Computed values

formula	functional	cell volume (5 atoms) [Å³]
brucite (MgO2H2)	MS2	40.00